Task: estimate the r2SCAN+rVV10 result for monoclinic C12H16B2Mg [No. 14].
Answer: B quadrupolar coupling constant CQ (absolute value) 3.11 MHz and maximum boron nuclear quadrupole resonance (NQR) frequency 1.56 MHz

Task: estimate the r²SCAN result for tetragonal ScNb4C4 [No. 87].
Answer: Nb quadrupolar coupling constant CQ (absolute value) 45.4 MHz, maximum niobium nuclear quadrupole resonance (NQR) frequency 7.57 MHz, electric field gradient Vzz at C -0.82 ×10²¹ V/m² and C quadrupolar asymmetry parameter ηQ 0.15

Q: What does r²SCAN give for hexagonal CoNi6Cu2 [No. 187]?
A: The Cu quadrupolar coupling constant CQ (absolute value) is 1.86 MHz and the maximum copper nuclear quadrupole resonance (NQR) frequency is 0.931 MHz.

Q: What does r²SCAN give for orthorhombic CrCoB3 [No. 63]?
A: The Co quadrupolar coupling constant CQ (absolute value) is 13.1 MHz and the maximum cobalt nuclear quadrupole resonance (NQR) frequency is 2.68 MHz.

Task: estimate the r²SCAN result for CaGeP [P4/nmm].
Answer: Ge quadrupolar coupling constant CQ (absolute value) 75.5 MHz, maximum germanium nuclear quadrupole resonance (NQR) frequency 12.6 MHz, electric field gradient Vzz at P 6.24 ×10²¹ V/m² and P quadrupolar asymmetry parameter ηQ 0.00

Q: What does r2SCAN+rVV10 give for orthorhombic LiInCl2 [No. 46]?
A: The In quadrupolar coupling constant CQ (absolute value) is 137 MHz and the maximum indium nuclear quadrupole resonance (NQR) frequency is 22.2 MHz.

Q: What does r2SCAN+rVV10 give for tetragonal Ba7Bi2SbO2 [No. 139]?
A: The O quadrupolar coupling constant CQ (absolute value) is 1.50 MHz and the maximum oxygen nuclear quadrupole resonance (NQR) frequency is 0.449 MHz.

Q: What does r²SCAN give for hexagonal Ni3Cu [No. 194]?
A: The Cu quadrupolar coupling constant CQ (absolute value) is 5.69 MHz and the maximum copper nuclear quadrupole resonance (NQR) frequency is 2.84 MHz.

Task: estimate the r²SCAN result for tetragonal Rh5Cu2GaB2 [No. 127].
Answer: Ga quadrupolar coupling constant CQ (absolute value) 9.16 MHz, maximum gallium nuclear quadrupole resonance (NQR) frequency 4.58 MHz, electric field gradient Vzz at B 0.37 ×10²¹ V/m², B quadrupolar asymmetry parameter ηQ 0.43, B quadrupolar coupling constant CQ (absolute value) 0.368 MHz and maximum boron nuclear quadrupole resonance (NQR) frequency 0.190 MHz

Task: estimate the r²SCAN result for monoclinic Li3LaBi2S6 [No. 12].
Answer: Bi quadrupolar coupling constant CQ (absolute value) 21.7 MHz and maximum bismuth nuclear quadrupole resonance (NQR) frequency 3.56 MHz

Task: estimate the r²SCAN result for BaAlF6 [R-3m].
Answer: Al quadrupolar coupling constant CQ (absolute value) 1.38 MHz, maximum aluminum nuclear quadrupole resonance (NQR) frequency 0.415 MHz, electric field gradient Vzz at F -6.29 ×10²¹ V/m² and F quadrupolar asymmetry parameter ηQ 0.43

Task: estimate the r²SCAN result for trigonal NiAuBi2 [No. 164].
Answer: Bi quadrupolar coupling constant CQ (absolute value) 49.8 MHz and maximum bismuth nuclear quadrupole resonance (NQR) frequency 8.30 MHz

Task: estimate the r2SCAN+rVV10 result for rhombohedral SrZrBi2 [No. 166].
Answer: Zr quadrupolar coupling constant CQ (absolute value) 11.4 MHz, maximum zirconium nuclear quadrupole resonance (NQR) frequency 3.42 MHz, electric field gradient Vzz at Bi -8.07 ×10²¹ V/m², Bi quadrupolar asymmetry parameter ηQ 0.00, Bi quadrupolar coupling constant CQ (absolute value) 82.3 MHz and maximum bismuth nuclear quadrupole resonance (NQR) frequency 13.7 MHz

Task: estimate the r²SCAN result for hexagonal LuPtIn [No. 189].
Answer: In quadrupolar coupling constant CQ (absolute value) 95.3 MHz and maximum indium nuclear quadrupole resonance (NQR) frequency 15.5 MHz

Q: What does r2SCAN+rVV10 give for trigonal BaLaAg2Sb2 [No. 164]?
A: The La quadrupolar coupling constant CQ (absolute value) is 7.08 MHz, the maximum lanthanum nuclear quadrupole resonance (NQR) frequency is 1.52 MHz, the electric field gradient Vzz at Ag is 12.0 ×10²¹ V/m², the Ag quadrupolar asymmetry parameter ηQ is 0.00, the electric field gradient Vzz at Sb is -11.9 ×10²¹ V/m² and the Sb quadrupolar asymmetry parameter ηQ is 0.00.

Task: estimate the r²SCAN result for tetragonal Zr2Cu2Au [No. 127].
Answer: Cu quadrupolar coupling constant CQ (absolute value) 12.3 MHz and maximum copper nuclear quadrupole resonance (NQR) frequency 6.48 MHz